{"compound": "Sc2Pd3Sn2", "space_group": "R3m, No. 160", "method": "GGA-PBEsol", "unit cell volume (hexagonal axes) [Å³]": 393.7, "number of formula units Z": 3}
{"compound": "NaBrF", "space_group": "I4/mmm", "method": "PET-MAD-S 1.6+D3(BJ) (machine-learned potential)", "unit cell volume [Å³]": 225.7, "number of atoms in the cell": 12}
{"compound": "ScTaO4", "space_group": "Cmmm", "method": "GGA-PBE", "unit cell volume [Å³]": 146.3, "number of formula units Z": 2}
{"compound": "Sr2Ir2Si", "space_group": "C2/c, No. 15", "method": "PET-OMat-S (machine-learned potential)", "unit cell volume [Å³]": 455.0, "number of atoms in the cell": 20, "volume per atom [Å³]": 22.75}